Calculated properties

LaMn₂Rh₃ intermetallic (space group P6/mmm, No. 191)
functional: r²SCAN
width of the photon-energy range with hyperbolic dispersion: 0.00 eV
average interband ε₂ between 800 and 2500 nm: 49

Sr₂NiCuAl₄ intermetallic (space group Amm2, No. 38)
functional: r²SCAN
width of the photon-energy range with hyperbolic dispersion: 0.00 eV
average interband ε₂ between 800 and 2500 nm: 28

YIrCu (space group Imma)
functional: r²SCAN
width of the photon-energy range with hyperbolic dispersion: 0.00 eV
average interband ε₂ between 800 and 2500 nm: 41

erbium cobalt boride ErCo₄B (space group P6/mmm, No. 191)
functional: r²SCAN
width of the photon-energy range with hyperbolic dispersion: 0.00 eV
average interband ε₂ between 800 and 2500 nm: 48